Computed values

hybrid DFT (HSE06) predicts that monocalcium aluminate in P2₁/m, No. 11 has a cell volume (14 atoms) of 144.3 Å³.

vdW-DF3-opt2 predicts that Ge₂HfSiO₈ in Pmmm, No. 47 has a unit cell volume of 120.0 Å³ and a number of formula units Z of 1.